DFT results

Crystal & Symmetry & Theory & Magnetic moment [μB per formula unit] \\
\hline
UCoC$_{2}$ & Amm2 & r2SCAN & 0.00 \\
RbVP2S7 & C2 & r2SCAN+rVV10 & 0.00 \\
Cu$_{6}$TeS$_{2}$ & P1 & r2SCAN+rVV10 & 0.00 \\
CoNi2 & P-3m1 & PBEsol & 2.95 \\
GdCo & I41/amd & r2SCAN & 6.67 \\
TlAlCr2O8 & C2/m & r2SCAN & 0.00 \\
LiMg$_{3}$Pt$_{2}$Ga$_{2}$ & P3m1 & r2SCAN & 0.00 \\
SrNi$_{5}$ & P6/mmm & r2SCAN & 2.59 \\
LaMn$_{3}$V$_{4}$O$_{12}$ & Im-3 & r2SCAN+U & 20.0 \\
Nb$_{5}$O$_{9}$ & P-1 & r2SCAN & 0.96 \\
K$_{3}$PdHg$_{2}$ & Immm & r2SCAN & 0.00 \\
Ba$_{3}$Ce$_{2}$O$_{5}$F$_{2}$ & I4/mmm & r2SCAN+U & 0.00 \\